Computed values

Al7Hf6 (space group R-3m) | r²SCAN | mean Bader charge (Hf) 0.68 e | mean Bader charge (Al) -0.59 e
cubic niobium(110)/monoclinic AlGa3N4(010) [wurtzite (11-20)] interface | r²SCAN+rVV10 | shortest distance across 2.10 Å | interface dipole 0.62 eV
Hf4CN (space group I41md) | r²SCAN+rVV10 | bulk modulus 198 GPa
platinum(111)/yttrium orthosilicate (−111) stack | r²SCAN+rVV10 (remark: this method failed a lab check: a work of adhesion's change between two substrates) | work of separation 1.21 J/m² | work of adhesion (at most twice the metal's surface energy) 1.21 J/m² | contact angle 115 degrees